DFT results

formula & space group & functional & result \\
\hline
Sr2IrGe & Amm2 & r²SCAN & number of 5d electrons per iridium atom in filled states 8.5; centre of gravity of the occupied Ir 5d states with respect to the Fermi energy -2.19 eV; number of 4s electrons per germanium atom in filled states 1.6; centre of gravity of the occupied Ge 4s states with respect to the Fermi energy -8.75 eV; number of 4p electrons per germanium atom in filled states 3.5; centre of gravity of the occupied Ge 4p states with respect to the Fermi energy -2.65 eV \\
calcium palladium arsenide (Ca$_3$Pd$_2$As$_4$) & C2/m & r²SCAN & number of 4d electrons per palladium atom in filled states 9.4; centre of gravity of the occupied Pd 4d states with respect to the Fermi energy -3.20 eV; number of 4s electrons per arsenic atom in filled states 1.7; centre of gravity of the occupied As 4s states with respect to the Fermi energy -11.24 eV; number of 4p electrons per arsenic atom in filled states 4.0; centre of gravity of the occupied As 4p states with respect to the Fermi energy -3.28 eV \\
intermetallic Sr$_2$AgZn$_4$Ga$_3$ & P$\bar{4}$m2 & r²SCAN & number of 4p electrons per gallium atom in filled states 3.3; centre of gravity of the occupied Ga 4p states with respect to the Fermi energy -2.24 eV \\
Ba$_3$N$_3$Si & Cmce & r2SCAN+rVV10 & number of 5p electrons per barium atom in filled states 5.9; centre of gravity of the occupied Ba 5p states with respect to the Fermi energy -13.63 eV; number of 3p electrons per silicon atom in filled states 1.0; centre of gravity of the occupied Si 3p states with respect to the Fermi energy -4.56 eV; number of 2p electrons per nitrogen atom in filled states 4.6; centre of gravity of the occupied N 2p states with respect to the Fermi energy -2.83 eV \\
barium platinum phosphide (BaPtP) & P$\bar{6}$m2 & r²SCAN & number of 5p electrons per barium atom in filled states 6.0; centre of gravity of the occupied Ba 5p states with respect to the Fermi energy -13.27 eV; number of 5d electrons per platinum atom in filled states 9.1; centre of gravity of the occupied Pt 5d states with respect to the Fermi energy -3.19 eV; number of 3p electrons per phosphorus atom in filled states 4.1; centre of gravity of the occupied P 3p states with respect to the Fermi energy -3.14 eV \\
scandium ruthenium silicide (Sc$_3$Ru$_5$Si$_2$) & P4/mbm & r²SCAN & number of 3d electrons per scandium atom in filled states 1.8; centre of gravity of the occupied Sc 3d states with respect to the Fermi energy -1.82 eV; number of 4d electrons per ruthenium atom in filled states 7.6; centre of gravity of the occupied Ru 4d states with respect to the Fermi energy -2.16 eV; number of 3p electrons per silicon atom in filled states 2.6; centre of gravity of the occupied Si 3p states with respect to the Fermi energy -4.17 eV \\
rubidium calcium copper fluoride (Rb$_3$CaCu$_2$F$_9$) & C2 & r2SCAN+U & number of 4p electrons per rubidium atom in filled states 6.0; VBM-referenced center of mass of the occupied Rb 4p partial DOS -8.02 eV; number of 3d electrons per copper atom in filled states 9.1; VBM-referenced center of mass of the occupied Cu 3d partial DOS -2.76 eV; number of 2p electrons per fluorine atom in filled states 5.8; VBM-referenced center of mass of the occupied F 2p partial DOS -2.43 eV \\
lithium peroxide & Immm & r²SCAN & number of 2p electrons per oxygen atom in filled states 4.7; VBM-referenced center of mass of the occupied O 2p partial DOS -3.72 eV \\